r2SCAN+D3(BJ) predicts that Bi2Te3-type diindium tritelluride has a volume of the unit cell (hexagonal axes, Z = 3) of 463.4 Å³ and a volume per atom of 30.90 Å³.
SevenNet-l3i5 (machine-learned potential) gives La₄Se₃SCl₄ in Pm, no. 6 a conventional cell volume of 302.3 Å³, a number of formula units Z of 1 and a volume per atom of 25.19 Å³.
r²SCAN gives Ta3CoAl2C in Fd-3m a unit cell volume of 1536 Å³ and a number of atoms in the cell of 112.
r2SCAN+rVV10 predicts that the potassium bismuth oxide K₆Bi₂O in R3̄, no. 148 has a volume of the conventional unit cell (hexagonal axes, 27 atoms) of 914.8 Å³.
PET-OMAD-S (machine-learned potential) predicts that Al₅GaP₅As in Pmm2, no. 25 has a volume of the unit cell (12 atoms) of 249.5 Å³ and a volume per atom of 20.79 Å³.
GGA-PBEsol gives Cu₄OS in P4̄3m, no. 215 a volume of the conventional unit cell (6 atoms) of 93.61 Å³.
PET-OMat-S (machine-learned potential) gives Ca3BN3 in P4/mmm a unit-cell volume (7 atoms) of 103.8 Å³.
r2SCAN+rVV10 gives BaAgCmSe₃ in Cmcm, no. 63 a conventional cell volume (24 atoms) of 655.9 Å³.
r²SCAN predicts that Na₂BO₂(OH) in Pnma, no. 62 has a unit cell volume (28 atoms) of 291.8 Å³.
r2SCAN+rVV10 predicts that Sr2Bi5O8Cl3 in P4/mmm has a volume of the unit cell of 331.4 Å³ and a number of formula units Z of 1.
r²SCAN predicts that Sc11Cu4Zn9 in Cmmm has a unit cell volume of 851.0 Å³ and a number of atoms in the cell of 48.
r²SCAN gives the vanadium gold aluminum silicide V₄AuAlSi₂ in P6̄m2, no. 187 a conventional cell volume of 122.6 Å³ and a number of formula units Z of 1.